First-principles data

MgSbS2I in C2/m / LDA / volume of the conventional unit cell (Z = 4) 472.8 Å³
Nb8CoSi3 in P4/mcc / r²SCAN / volume of the conventional unit cell (Z = 2) 386.4 Å³
MoRu3Ge2 in P4/mmm / r²SCAN / volume of the conventional unit cell (6 atoms) 83.27 Å³ / volume per atom 13.88 Å³
Sn5Si3 in P-43m / PET-OMAD-S (machine-learned potential) / volume of the conventional unit cell 230.0 Å³ / number of formula units Z 1
Pd5PtAg2 in P2/m / GGA-PBEsol / volume of the conventional unit cell 120.3 Å³ / number of formula units Z 1
Sc4HfN4 in I4/m / r²SCAN / volume of the conventional unit cell (Z = 2) 231.5 Å³
φ-AgIn2 in I4/mcm / HISS / volume of the conventional unit cell 269.1 Å³ / number of formula units Z 4 / volume per atom 22.43 Å³
chalcopyrite CdGeAs2 / SevenNet-l3i5 (machine-learned potential) / volume of the conventional unit cell 422.1 Å³ / number of atoms in the cell 16 / volume per atom 26.38 Å³
KNa2GdBr6 in R3 / r²SCAN / volume of the conventional unit cell (hexagonal axes, 30 atoms) 1005 Å³ / volume per atom 33.49 Å³
Cd3Sn3SSe5 in P3m1 / SevenNet-l3i5+D3(BJ) (machine-learned potential) / volume of the conventional unit cell 381.8 Å³ / number of atoms in the cell 12
Mg3LiAg2 in P4/mmm / GGA-PBEsol / volume of the conventional unit cell (Z = 1) 108.9 Å³
BaSrZrTiO6 in F-43m / AM05 / volume of the conventional unit cell (40 atoms) 530.1 Å³